r2SCAN with spin–orbit coupling predicts that ordered Cs1.5K0.5AgSb [Pm, no. 6] has a valence-band spin splitting Δv of 31 meV, a valence-band spin-splitting constant of 0.23 eV Å, a CB spin splitting of 0.00 meV and a linear spin-splitting coefficient of the conduction band of 0.15 eV Å.
r2SCAN with spin–orbit coupling predicts that Mg1 Na2 O7 P2 [R32, no. 155] has a valence-band spin splitting Δv of 0.00 meV and a CB spin splitting of 0.00 meV.
r2SCAN with spin–orbit coupling gives LiNbIrAl [F-43m] a valence-band spin splitting Δv of 66 meV and a CB spin splitting of 0.00 meV.
r2SCAN with spin–orbit coupling gives B1 La3 O9 W1 [P63, no. 173] a valence-band spin splitting Δv of 6 meV, a CB spin splitting of 7 meV and a linear spin-splitting coefficient of the conduction band of 0.05 eV Å.